DFT results

Task: estimate the r²SCAN result for V₂Ti₂AlN₃ (space group P6₃/mmc).
Answer: net magnetic moment 0.0 μB/atom